Simulation summary

With r2SCAN, we obtain for dilute O_B in Al3Ru4B2 (P4/mmm) a heat of solution at saturation of 4.81 eV and a change of volume of 5.3 Å³ per solute atom.
With r2SCAN, we obtain for a dilute V solute in L10 FePt (P4/mmm) (remark: it replaces Fe) a heat of solution at saturation of -0.04 eV, a change of volume of 0.8 Å³ per solute atom and a solute moment of -1.8 μB.
With r2SCAN, we obtain for a single strontium impurity atom in Ir3Si (I4/mcm) (remark: it replaces Ir) a heat of solution at saturation of 4.69 eV and a change of volume of 13.8 Å³ per solute atom.